Computed values

Rb3AgSe2 (R-3c) was studied in r2SCAN+rVV10, where its average electron effective mass equals 0.37 m0.
Within r2SCAN, cubic K<sub>5</sub>Na<sub>24</sub> (I-43m, cubic) is found to have a compression modulus of 6 GPa.
Within r2SCAN, orthorhombic Sr<sub>3</sub>In<sub>3</sub>Ga<sub>2</sub> (Cmcm, orthorhombic) is found to have a formation enthalpy of -0.57 eV per atom.
Within PBEsol, triclinic Mg<sub>2</sub>Zn<sub>3</sub>S<sub>3</sub>O<sub>2</sub> (P1, triclinic) is found to have a static k value of 9.0.
Measurements on ZrS2 (C6 (CdI2 type), P-3m1) find an electron mobility of 4.3 cm²/(V s) (single crystal, 1.1e+18 carriers per cm³, in the basal plane, 298 K, Hall mobility, n-type). rhombohedral ZrS<sub>2</sub> (R-3m, rhombohedral) (at 1.5 GPa) was studied in PBEsol on HSE06 bands + SOC, where its orientation-averaged electron mobility at 300 K equals 71.73 cm²/(V s), its electron mobility (⊥ c, 300 K) equals 79.37 cm²/(V s), its electron mobility μ<sub>e</sub> in the c direction at 300 K equals 56.44 cm²/(V s), its μ<sub>p</sub> at 300 K (isotropic average) equals 31.22 cm²/(V s), its hole mobility perpendicular to the c axis at 300 K equals 13.70 cm²/(V s) and its μ<sub>h</sub> (∥ c, 300 K) equals 66.26 cm²/(V s).
Within r2SCAN, hexagonal MnCoGe (P-62m, hexagonal) is found to have a stiffness coefficient c<sub>11</sub> of 239 GPa, a stiffness coefficient c<sub>12</sub> of 99.7 GPa, a stiffness coefficient c<sub>13</sub> of 122 GPa, a stiffness coefficient c<sub>33</sub> of 154 GPa and a stiffness coefficient c<sub>44</sub> of 81.2 GPa.
Mobile electrons in cubic ordered Ga<sub>0.75</sub>Al<sub>0.25</sub>P (P-43m, cubic) was studied in r2SCAN + SOC, where its peak τ-scaled power factor σS²/τ at 300 K equals 13 ×10¹⁰ W/(m K² s), its peak τ-scaled power factor σS²/τ at 600 K equals 50 ×10¹⁰ W/(m K² s) and its peak τ-scaled power factor σS²/τ at 900 K equals 100 ×10¹⁰ W/(m K² s).
Within r2SCAN+SOC, rhombohedral NaAg<sub>2</sub>YCl<sub>6</sub> (R-3, rhombohedral) is found to have a volume of 26.0 Å³/atom.
Within rev-vdW-DF2, rhombohedral W<sub>4</sub>Mo<sub>4</sub>Si<sub>12</sub>GeC<sub>19</sub> (R3m, rhombohedral) is found to have a DOS within ~0.4 eV of E<sub>F</sub> of 0.380 states/eV per atom.
Within DD-r2SCANH with spin-orbit coupling, Li2Te (Pnma) is found to have an E<sub>g</sub>^dir − E<sub>g</sub> (DD-r2SCANH) of 0.41 eV.
Within r2SCAN+rVV10, monoclinic Ge<sub>2</sub>SiAs<sub>3</sub> (C2/m, monoclinic) is found to have an upper limit of the phonon spectrum of 431 cm⁻¹, a highest zone-center longitudinal optical phonon frequency of 429 cm⁻¹, a first moment of the normalized phonon density of states of 204 cm⁻¹, a Debye characteristic temperature from the first moment of the phonon spectrum of 392 K, a width of the largest phonon bandgap of 55 cm⁻¹ and a zero-point energy correction of 38.0 meV/atom.
monoclinic Rb<sub>3</sub>Ho<sub>2</sub>YSe<sub>6</sub> (C2/m, monoclinic) was studied in r2SCAN+rVV10, where its a-axis hole mass m<sub>h</sub>,a equals 0.52 m0, its effective hole mass parallel to b equals 0.52 m0 and its out-of-plane hole effective mass (⊥ ab) equals 3.5 m0.
Within r2SCAN, tetragonal YSc<sub>4</sub>Al<sub>5</sub> (P4/mmm, tetragonal) is found to have a lightness (L*) of 82, a CIELAB red-green coordinate a* of -1, a CIELAB b* (+ yellow, − blue) of 4 and a CIELAB chroma C* of 4.
Within r2SCAN+U, CrTa2O6 (P21/c) is found to have an effective electron mass along c* of 1.1 m0, an electron effective mass along [010] of 1.8 m0 and a m<sub>e</sub>* along a of 2.1 m0.
Hf5Tl2N3 (R-3m) was studied in PET-OMat-S (machine-learned potential), where its Hill shear modulus equals 76.75 GPa, its Young's modulus E in the Hill approximation equals 196.9 GPa, its C11 equals 262.9 GPa, its C12 equals 86.88 GPa, its C13 equals 112.4 GPa and its C33 equals 210.3 GPa.
orthorhombic Ti<sub>6</sub>TaIr<sub>5</sub> (Cmmm, orthorhombic) was studied in r2SCAN, where its width of the hyperbolic frequency range equals 0.00 eV and its avg. Im ε<sub>inter</sub> for λ from 800 to 2500 nm equals 44.
Within r2SCAN, BaRh2Ga (R-3m) is found to have a number of electrons in occupied 4p states per Ga atom of 2.3 and a DOS-weighted average of E − E<sub>F</sub> over occupied Ga 4p states of -2.90 eV.
Within r2SCAN, the (001) surface of TbAg2Si2 (I4/mmm) (ending in Si over Tb and, on the other side, ending in 2 Ag over Si) is found to have a mean surface excess energy per unit area of 1.33 J/m^2 and an isotropic part of the mean tensile surface stress of 1.6 N/m.
A Sn atom occupying a Pt lattice site (Sn<sub>Pt</sub>) in cubic PtIn<sub>2</sub> (Fm-3m, cubic) (1/8 substitution) was studied in r2SCAN, where its DOS within ~0.4 eV of E<sub>F</sub> equals 0.353 states/eV per atom.
monoclinic Fe<sub>2</sub>Ni<sub>3</sub>Pd<sub>2</sub> (C2/m, monoclinic) was studied in r2SCAN, where its magnetic moment on the iron atom equals 3.21 μB and its magnetic moment on the palladium atom equals 0.31 μB.
Within r2SCAN, tetragonal LaZnAl<sub>2</sub>Si (I4mm, tetragonal) is found to have a formation enthalpy of -0.48 eV per atom.
orthorhombic ZrNbSi (Pnma, orthorhombic) was studied in r2SCAN, where its volume equals 18.1 Å³/atom.
tetragonal Ba<sub>5</sub>Si<sub>2</sub>Bi (I4/mcm, tetragonal) was studied in r2SCAN, where its number of electrons in occupied 5p states per Ba atom equals 6.0, its DOS-weighted average of E − E<sub>F</sub> over occupied Ba 5p states equals -14.40 eV, its number of electrons in occupied 3p states per Si atom equals 4.0, its DOS-weighted average of E − E<sub>F</sub> over occupied Si 3p states equals -1.54 eV, its number of electrons in occupied 6s states per Bi atom equals 1.8 and its DOS-weighted average of E − E<sub>F</sub> over occupied Bi 6s states equals -10.54 eV.
Within r2SCAN+U, cubic Rb<sub>2</sub>NiF<sub>6</sub> (Fm-3m, cubic) is found to have a Rb RMS displacement per axis at 298 K of 0.141 Å, a Ni RMS displacement per axis at 298 K of 0.119 Å and a F RMS displacement per axis at 298 K of 0.150 Å.